r2SCAN+rVV10 shifted to the HSE06 gap run on MgHPO3·6H2O (R3) finished: ordinary index n_o at 589 nm (E ⊥ c) = 1.50, refractive index for 589 nm light polarised parallel to the c-axis = 1.49
r2SCAN shifted to the HSE06 gap run on AsCaF5 (#14) finished: refractive index at 589 nm for light polarized at 30° to a = 1.54, refractive index n along [010] at λ = 589 nm = 1.58, n at 589 nm along the indicatrix axis 16° from the crystallographic c axis = 1.58
r2SCAN+U shifted to the HSE06 gap run on RbMn3FeO8 (Cm) finished: 589 nm index of refraction with vibration direction approximately normal to (100) = 2.50, n at 589 nm along the indicatrix axis 8° from the crystallographic c axis = 2.57, refractive index n along [010] at λ = 589 nm = 2.69
r2SCAN+U+rVV10 shifted to the HSE06 gap run on Cl6CrInV (#149) finished: ordinary index n_o at 589 nm (E ⊥ c) = 1.78, refractive index for 589 nm light polarised parallel to the c-axis = 1.77
r2SCAN+rVV10 shifted to the HSE06 gap run on C4H6Cl2CuN2O2 (#7) finished: refractive index n along [010] at λ = 589 nm = 1.71, n (λ = 589 nm, E nearly ⊥ ab) = 1.84, refractive index at 589 nm for light polarized at 7° to a = 1.93
r2SCAN shifted to the HSE06 gap + spin-orbit coupling run on AtCsF (#139) finished: ordinary index n_o at 589 nm (E ⊥ c) = 1.78, refractive index for 589 nm light polarised parallel to the c-axis = 2.69
r2SCAN+rVV10 shifted to the HSE06 gap run on C9H4MnN2O4 (#14) finished: n at 589 nm along the indicatrix axis 12° from the crystallographic c axis = 1.71, refractive index n along [010] at λ = 589 nm = 1.84, refractive index at 589 nm for light polarized at 45° to a = 2.09
r2SCAN+U shifted to the HSE06 gap run on FeMoO4 (#13) finished: refractive index n along [010] at λ = 589 nm = 2.44, n at 589 nm along the indicatrix axis 17° from the crystallographic c axis = 2.75, refractive index at 589 nm for light polarized at 17° to a = 3.03
r2SCAN+rVV10 shifted to the HSE06 gap run on BClSe (#12) finished: n (λ = 589 nm, E nearly ⊥ ab) = 1.82, refractive index at 589 nm for light polarized at 7° to a = 2.11, refractive index n along [010] at λ = 589 nm = 2.64
r2SCAN shifted to the HSE06 gap run on Ca2O6RuSn (#14) finished: n (λ = 589 nm, E nearly ⊥ ab) = 2.46, refractive index at 589 nm for light polarized at 3° to a = 2.80, refractive index n along [010] at λ = 589 nm = 3.58
r2SCAN+U+rVV10 shifted to the HSE06 gap run on GeI6V2 (#12) finished: refractive index at 589 nm for light polarized at 32° to a = 2.47, n at 589 nm along the indicatrix axis 48° from the crystallographic c axis = 2.60, refractive index n along [010] at λ = 589 nm = 2.61
r2SCAN shifted to the HSE06 gap run on Ba3DyO6Rh (#167) finished: ordinary index n_o at 589 nm (E ⊥ c) = 2.12, refractive index for 589 nm light polarised parallel to the c-axis = 2.24
r2SCAN+U shifted to the HSE06 gap run on IrMnO6Pb (#163) finished: ordinary index n_o at 589 nm (E ⊥ c) = 2.80, refractive index for 589 nm light polarised parallel to the c-axis = 1.41
r2SCAN+rVV10 shifted to the HSE06 gap run on AcKS4Si (#11) finished: n at 589 nm along the indicatrix axis 30° from the crystallographic c axis = 2.16, refractive index n along [010] at λ = 589 nm = 2.19, refractive index at 589 nm for light polarized at 12° to a = 2.23
r2SCAN shifted to the HSE06 gap run on Ag2O7P2Zn (#136) finished: ordinary index n_o at 589 nm (E ⊥ c) = 1.72, refractive index for 589 nm light polarised parallel to the c-axis = 1.74
r2SCAN shifted to the HSE06 gap run on Ca3Cl2O4Si (#14) finished: refractive index n along [010] at λ = 589 nm = 1.69, n_a(589 nm) = 1.71, refractive index at 589 nm normal to the ab plane = 1.71